Calculated properties

According to r²SCAN, monoclinic ordered GeTe0.5Se0.5 (space group Pm, no. 6) (remark: doubtful: it includes the strain energy of another functional's geometry) has an alloy formation enthalpy from the R3m parent compounds GeTe and GeSe of 16.10 meV atom⁻¹.